Computed values

HSE06 hybrid DFT run on Ba2CaF6 (space group Immm, orthorhombic), point defect Cs_Ba, 1 out of 8 (remark: doubtful: it includes the strain energy of another functional's geometry) finished: substitution energy = 8.09 eV
SevenNet-l3i5 (machine-learned potential) run on BaMgH4 (space group Cmcm, orthorhombic), point defect Bi_Mg, 1 out of 8 finished: substitution energy = 2.32 eV
r2SCAN+rVV10 run on SnGeSi6 (space group Pmm2, orthorhombic), point defect C_Ge, 1 out of 4 finished: substitution energy = 1.65 eV
HSE06 hybrid DFT run on Rh5InAl4 (space group P4/mmm, tetragonal), point defect Tl_Al (site 1 of 2), 1 out of 16 finished: substitution energy = 3.64 eV
PET-OMat-S+D3(BJ) (machine-learned potential) run on stibnite Sb2S3, point defect Hf_Sb (3-fold site), 1 out of 16 finished: substitution energy = -3.15 eV
HSE06 hybrid DFT run on Ca2Ni3P4 (space group P-4m2), Co substituting for Ni (site 1 of 3), 1 in 12 finished: substitution energy = 0.84 eV
DFT (PBEsol) run on LaY5Sb6 (space group C2/m, monoclinic), point defect Sm_Y (site 3 of 3), 1 out of 15 finished: substitution energy = 0.43 eV
rMS-RPBEl run on Co3Si (space group P63/mmc, hexagonal), point defect Rh_Co, 1 out of 18 (remark: doubtful: it includes the strain energy of another functional's geometry) finished: substitution energy = 0.00 eV